Crystal & Symmetry & Theory & Result \\
\hline
Zn$_{2}$Te$_{2}$O$_{7}$ & P1 & r2SCAN & occupation n_2p per O atom 5.1; VBM-referenced center of mass of the occupied O 2p partial DOS -2.89 eV \\
In$_{2}$GaSe$_{4}$ & I$\bar{4}$2m & r2SCAN+rVV10 & occupation n_4p per Se atom 4.5; selenium 4p band centre (filled states only, Fermi level at zero) -4.11 eV \\
Ba$_{4}$ZnGa & P4/mmm & r2SCAN+rVV10 & occupation n_4p per Ga atom 3.0; gallium 4p band centre (filled states only, Fermi level at zero) -0.97 eV \\
CdMnGa4S8 & No. 81 & r2SCAN & occupation n_4d per Cd atom 10; VBM-referenced center of mass of the occupied Cd 4d partial DOS -7.77 eV; occupation n_3d per Mn atom 5.3; VBM-referenced center of mass of the occupied Mn 3d partial DOS -2.26 eV; occupation n_4s per Ga atom 1.0; VBM-referenced center of mass of the occupied Ga 4s partial DOS -7.58 eV \\
La3Rh7B2 & I4/mmm & r2SCAN & occupation n_2p per B atom 2.3; boron 2p band centre (filled states only, Fermi level at zero) -4.29 eV \\
Li$_{4}$ZrNbTe$_{2}$O$_{12}$ & P1 & r2SCAN & occupation n_5p per Te atom 1.3; tellurium 5p band centre (filled states only, Fermi level at zero) -8.00 eV; occupation n_2p per O atom 4.9; oxygen 2p band centre (filled states only, Fermi level at zero) -4.88 eV \\
CsAgCuCl$_{4}$ & P2$_{1}$/m & r2SCAN+U+rVV10 & occupation n_3p per Cl atom 5.6; VBM-referenced center of mass of the occupied Cl 3p partial DOS -2.33 eV \\
Ag5In2F12 & C2/m & r2SCAN & occupation n_4d per Ag atom 9.8; VBM-referenced center of mass of the occupied Ag 4d partial DOS -1.46 eV; occupation n_5s per In atom 0.4; VBM-referenced center of mass of the occupied In 5s partial DOS -6.39 eV; occupation n_5p per In atom 0.5; VBM-referenced center of mass of the occupied In 5p partial DOS -4.83 eV \\